TlScTe₂ (space group #166), temperature: 600, bands: hse06, doping: 20 by Boltzmann transport at a constant relaxation time (r2SCAN's bands fitted to HSE06's, with spin-orbit coupling) → Seebeck coefficient with 10²⁰ holes per cm³ at 600 K from the bands alone 58 μV/K, conductivity mass with 10²⁰ holes per cm³ at 600 K 0.25 mₑ, complexity factor with 10²⁰ holes per cm³ at 600 K 0.8, peak power factor with holes at 600 K for 10 fs 4.7 μW/(cm K²), peak power factor with holes at 600 K for 10 fs along the best axis 6.8 μW/(cm K²), ratio of the best axis's peak power factor with holes at 600 K to the worst axis's at that doping 1.9